Formula  Space group  System  Functional  Remark  Result  lab value
BiCoSbO6  P42nm  -  r2SCAN+U  -  energy above hull 55 meV/atom; states at Fermi level 0.02 per eV per atom; unenhanced Sommerfeld coefficient 0.54 mJ/(mol K²); density 7.45 g/cm³; formation energy with spin-orbit coupling -1.303 eV/atom  -
Zr4Zn2N  Fd-3m  -  r²SCAN  -  energy above hull 28 meV/atom; cohesive energy 5.14 eV/atom; states at Fermi level 0.73 per eV per atom; unenhanced Sommerfeld coefficient 12.04 mJ/(mol K²); density 7.03 g/cm³  -
Mg3AgIn4  C2/m  -  r²SCAN  -  energy above hull 100 meV/atom; cohesive energy 2.23 eV/atom; states at Fermi level 0.39 per eV per atom; unenhanced Sommerfeld coefficient 7.36 mJ/(mol K²); density 5.61 g/cm³  -
La2IrCu3Ga4  P-4m2  -  r²SCAN  -  energy above hull 35 meV/atom; cohesive energy 4.35 eV/atom; states at Fermi level 0.56 per eV per atom; unenhanced Sommerfeld coefficient 13.3 mJ/(mol K²); density 8.47 g/cm³; formation energy with spin-orbit coupling -0.545 eV/atom  -
Sc3AlN2  P63/mmc  -  r²SCAN  -  energy above hull 59 meV/atom; cohesive energy 5.78 eV/atom; states at Fermi level 0.35 per eV per atom; unenhanced Sommerfeld coefficient 4.98 mJ/(mol K²); density 3.62 g/cm³  -
amorphous Ca0.6Al0.2Ga0.2  -  -  r²SCAN  a learned potential made the glass  states at Fermi level 0.59 per eV per atom; bare Sommerfeld coefficient 1.7 ×10⁻⁴ k_B/K per atom  -
rutile vanadium dioxide (VO2)  P42/mnm  -  PBEsol+DMFT  -  electronic heat capacity coefficient γ 20.604 mJ/(mol K²)  -
Ca3Au2Si4  C2/m  -  r²SCAN  -  energy above hull 33 meV/atom; cohesive energy 4.20 eV/atom; states at Fermi level 0.36 per eV per atom; unenhanced Sommerfeld coefficient 7.56 mJ/(mol K²); density 5.36 g/cm³; formation energy with spin-orbit coupling -0.693 eV/atom  -
amorphous Ta0.57Bi0.43O2.07  -  -  r2SCAN+rVV10  a learned potential made the glass  vibrational entropy at 300 K 2.86 k_B per atom; zero-point energy 63.3 meV/atom  -
amorphous Fe48Co40P12  -  -  r²SCAN  a learned potential made the glass  vibrational entropy at 300 K 3.48 k_B per atom; zero-point energy 38.5 meV/atom  -
half-Heusler LiAlSi  -  -  r²SCAN  -  vibrational entropy (50 K) 1.5 J/(mol K); vibrational entropy (100 K) 10.2 J/(mol K); vibrational entropy (200 K) 36.3 J/(mol K); vibrational entropy (298 K) 59.4 J/(mol K); vibrational entropy (600 K) 106.8 J/(mol K); vibrational entropy (1000 K) 144.0 J/(mol K)  -
ScNi9Al2  P4/mmm  -  r²SCAN  -  energy above hull 12 meV/atom; cohesive energy 4.83 eV/atom; states at Fermi level 0.59 per eV per atom; unenhanced Sommerfeld coefficient 16.8 mJ/(mol K²); density 7.60 g/cm³  -
TiSi2-type titanium digermanide (TiGe2)  -  +1% equibiaxial strain in (010)  PBEsol+DMFT  -  electronic heat capacity coefficient γ 2.922 mJ/(mol K²)  -
Hf4MoSi3C8  P3m1  -  PBEsol+DMFT  -  electronic heat capacity coefficient γ 6.83 mJ/(mol K²)  -
Mg3Zn12GeSe16  I-43m  element: Ge  a learned potential, harmonic, at constant volume, on a structure that the potential relaxed and DFT didn't  -  harmonic heat capacity at 298 K by a learned potential 752 J/(mol K)  -
LaZnGe  P63/mmc  -  r²SCAN  -  energy above hull 0.0 meV/atom; cohesive energy 3.90 eV/atom; states at Fermi level 0.33 per eV per atom; unenhanced Sommerfeld coefficient 2.31 mJ/(mol K²); density 6.62 g/cm³  -
CeSiBO5  P31  -  r2SCAN+U  -  vibrational entropy (50 K) 7.2 J/(mol K); vibrational entropy (100 K) 28.0 J/(mol K); vibrational entropy (200 K) 76.0 J/(mol K); vibrational entropy (298 K) 119.2 J/(mol K); vibrational entropy (600 K) 222.4 J/(mol K); vibrational entropy (1000 K) 314.4 J/(mol K)  -
VCr2Ga  Ama2  -  r²SCAN  -  isochoric heat capacity (50 K) 15.6 J/(mol K); isochoric heat capacity (100 K) 53.6 J/(mol K); isochoric heat capacity (200 K) 84.0 J/(mol K); isochoric heat capacity (298 K) 92.0 J/(mol K); isochoric heat capacity (600 K) 98.0 J/(mol K); isochoric heat capacity (1000 K) 99.2 J/(mol K)  -
Ba4Au2Zn  Cm  -  r²SCAN  -  energy above hull 34 meV/atom; cohesive energy 2.84 eV/atom; states at Fermi level 0.75 per eV per atom; unenhanced Sommerfeld coefficient 12.39 mJ/(mol K²); density 6.10 g/cm³; formation energy with spin-orbit coupling -0.491 eV/atom  -
AlCrSnO6  P42nm  -  r2SCAN+U  -  vibrational entropy (50 K) 4.5 J/(mol K); vibrational entropy (100 K) 22.5 J/(mol K); vibrational entropy (200 K) 77.4 J/(mol K); vibrational entropy (298 K) 133.2 J/(mol K); vibrational entropy (600 K) 262.8 J/(mol K); vibrational entropy (1000 K) 370.8 J/(mol K)  -
Ag3PtF7  Cm  -  r²SCAN  -  vibrational entropy (50 K) 67 J/(mol K); vibrational entropy (100 K) 151 J/(mol K); vibrational entropy (200 K) 278 J/(mol K); vibrational entropy (298 K) 368 J/(mol K); vibrational entropy (600 K) 547 J/(mol K); vibrational entropy (1000 K) 683 J/(mol K)  -
YPd12In3  P4/mmm  -  r²SCAN  -  energy above hull 23 meV/atom; cohesive energy 4.36 eV/atom; states at Fermi level 0.66 per eV per atom; unenhanced Sommerfeld coefficient 24.8 mJ/(mol K²); density 10.89 g/cm³  -
La3Zr  I4/mmm  -  r²SCAN  -  energy above hull 162 meV/atom; cohesive energy 4.21 eV/atom; states at Fermi level 1.36 per eV per atom; unenhanced Sommerfeld coefficient 12.80 mJ/(mol K²); density 6.55 g/cm³  -
Ca5Au6  Immm  -  r²SCAN  -  energy above hull 114 meV/atom; cohesive energy 3.53 eV/atom; states at Fermi level 0.52 per eV per atom; unenhanced Sommerfeld coefficient 13.4 mJ/(mol K²); density 8.15 g/cm³; formation energy with spin-orbit coupling -0.705 eV/atom  -
AgAl  Pmma  -  PBEsol  -  mean linear thermal expansion coefficient at 300 K 19.90 10⁻⁶/K; mean Grüneisen parameter at 300 K 2.509; heat capacity at constant pressure at 300 K 49.62 J/(mol K); entropy at 298.15 K 72.50 J/(mol K)  -
iron monoaluminide (FeAl)  R-3m  -  r²SCAN  -  energy above hull 11 meV/atom; cohesive energy 4.36 eV/atom; states at Fermi level 0.57 per eV per atom; unenhanced Sommerfeld coefficient 2.68 mJ/(mol K²); density 5.23 g/cm³  FeAl (Pm-3m): density 5.56 g/cm³
VNi9In2  P4/mmm  -  r²SCAN  -  energy above hull 27 meV/atom; cohesive energy 4.40 eV/atom; states at Fermi level 0.55 per eV per atom; unenhanced Sommerfeld coefficient 15.5 mJ/(mol K²); density 9.33 g/cm³  -
HfZr2CoRh2Al3  Amm2  -  r²SCAN  -  energy above hull 31 meV/atom; cohesive energy 5.67 eV/atom; states at Fermi level 0.51 per eV per atom; unenhanced Sommerfeld coefficient 10.80 mJ/(mol K²); density 7.89 g/cm³; formation energy with spin-orbit coupling -0.769 eV/atom  -
Sc5AlN6  P-3m1  -  r²SCAN  -  lowest optical phonon at the zone centre (negative if imaginary) 111.2 cm⁻¹; mean linear thermal expansion coefficient at 300 K 7.925 10⁻⁶/K; mean Grüneisen parameter at 300 K 1.850; heat capacity at constant pressure at 300 K 225.6 J/(mol K); entropy at 298.15 K 185.4 J/(mol K)  -
D019 MoCo3  P63/mmc  -  PBEsol+DMFT  -  electronic heat capacity coefficient γ 17.736 mJ/(mol K²)  -
ordered Nb5Sn1.5Ge1.5  Fmm2  -  r²SCAN  -  energy above hull 11 meV/atom; cohesive energy 5.73 eV/atom; states at Fermi level 0.49 per eV per atom; unenhanced Sommerfeld coefficient 9.28 mJ/(mol K²); density 8.70 g/cm³; formation energy with spin-orbit coupling -0.375 eV/atom  -
Ba2Sb2As  Immm  -  r2SCAN+rVV10  -  energy above hull 125 meV/atom; cohesive energy 3.58 eV/atom; states at Fermi level 0.40 per eV per atom; unenhanced Sommerfeld coefficient 4.75 mJ/(mol K²); density 5.86 g/cm³; formation energy with spin-orbit coupling -0.967 eV/atom  -